Computed values

Crystal; Symmetry; Functional; Result; experimental value
HfFeZn2; Cmcm; r²SCAN; "magnetic polarization J 0.37 T; spin polarization P at the Fermi energy 5 %"; -
Rb3U3ZrS8; R-3m; r2SCAN+rVV10; "magnetic polarization J 0.24 T; spin polarization P at the Fermi energy 92 %"; -
tetragonal AgMnLaGe₂; I-4m2, tetragonal; r²SCAN; "magnetic polarization J 0.47 T; spin polarization P at the Fermi energy -41 %"; -
Mn5TiO12; C2/m; r2SCAN+U+rVV10; magnetic polarization J 0.92 T; -
trigonal PaHgBaCl₆; P-31c, trigonal; r2SCAN+rVV10; magnetic polarization J 0.035 T; -
V3MnIr4; Cmmm; r²SCAN; "magnetic polarization J 0.053 T; spin polarization P at the Fermi energy -21 %"; -
tetragonal AlAuFe₂; P4mm, tetragonal; r²SCAN; "magnetic polarization J 1.11 T; spin polarization P at the Fermi energy -16 %"; -
orthorhombic Ni₅Fe₇; Cmmm, orthorhombic; r²SCAN; "magnetic polarization J 2.03 T; spin polarization P at the Fermi energy -60 %"; -
MnAlCrO4; Imma; r2SCAN+U; magnetic polarization J 0.32 T; MnAlCrO4 (spinel, Fd-3m): saturation moment per atom 0.179 μB (0 K)
tetragonal ZnNi₁₄Nb; P4/mmm, tetragonal; r²SCAN; "magnetic polarization J 0.46 T; spin polarization P at the Fermi energy -71 %"; -
rhombohedral Cr₄Cu₃S₈; R3m, rhombohedral; r²SCAN; "magnetic polarization J 0.50 T; spin polarization P at the Fermi energy 85 %"; -
Ag3Ni3TeO8; C2/m; r2SCAN+U; "magnetic polarization J 0.079 T; spin polarization P at the Fermi energy 37 %"; -
NbFePd4; Cmmm; r²SCAN; "magnetic polarization J 0.33 T; spin polarization P at the Fermi energy -40 %"; -
triclinic Pd₂AsO₄; P-1, triclinic; r²SCAN; "magnetic polarization J 0.050 T; spin polarization P at the Fermi energy 75 %"; -
rhombohedral Np₃LaCs₂O₁₂; R-3m, rhombohedral; r²SCAN; "magnetic polarization J 0.020 T; spin polarization P at the Fermi energy 34 %"; -
triclinic C₈H₁₀CoN₄O₆S₂; P-1, triclinic; r2SCAN+rVV10; magnetic polarization J 0.12 T; -
trigonal HgNa₂K₃F₉; P-3m1, trigonal; r²SCAN; magnetic polarization J 0.095 T; -
triclinic C₁₈H₃₄N₄NiO₁₄; P-1, triclinic; r2SCAN+rVV10; magnetic polarization J 0.038 T; -
tetragonal PdCr₂V₃; P4/mmm, tetragonal; r²SCAN; "magnetic polarization J 0.15 T; spin polarization P at the Fermi energy 79 %"; -
tetragonal MgSr₁₂Ba₃; P4/mmm, tetragonal; r²SCAN; "magnetic polarization J 0.006 T; spin polarization P at the Fermi energy 11 %"; -
ZrPdAs; P-62m; r²SCAN; "magnetic polarization J 0.062 T; spin polarization P at the Fermi energy -1 %"; -
tetragonal Al₃Ir₂Fe; P4/mmm, tetragonal; r²SCAN; "magnetic polarization J 0.017 T; spin polarization P at the Fermi energy -25 %"; -
rhombohedral PuLa₃Rb₄O₈; R-3m, rhombohedral; r2SCAN+U; magnetic polarization J 0.19 T; -
V3Ru4Zn; Pmmm; r²SCAN; "magnetic polarization J 0.050 T; spin polarization P at the Fermi energy 35 %"; -